First-principles data

Be2Si2BiAs3 (C2) by r2SCAN => cell volume V (Z = 2) 332.6 Å³
D03 Fe3Ga by PET-OMat-S (machine-learned potential) => cell volume V 190.1 Å³, number of atoms in the cell 16
rock-salt barium oxide by r2SCANh => cell volume V (8 atoms) 169.5 Å³
Na5Li (P-3m1) by PBEsol => cell volume V (Z = 1) 201.3 Å³, volume per atom 33.55 Å³